Compound; Theory; HSE06 electron DOS mass [m_e]
wurtzite-derived Zn3MoN4; HSE06 with spin-orbit coupling where it matters, at 300 K; 3.71